Q: What does r2SCAN+D3 give for half-Heusler ZrCoSb?
A: The conventional cell volume (Z = 4) is 219.8 Å³.

Q: What does r2SCAN+rVV10 give for WSeS in R3m?
A: The conventional cell volume (hexagonal axes, Z = 3) is 173.6 Å³.

Task: estimate the r2SCAN meta-GGA result for Sr3LaCd4 in Im-3m.
Answer: conventional cell volume (16 atoms) 512.3 Å³

Q: What does PET-OMat-S (machine-learned potential) give for LaY₂Li₃ in P4/mmm?
A: The conventional cell volume is 162.1 Å³, the number of formula units Z is 1 and the volume per atom is 27.02 Å³.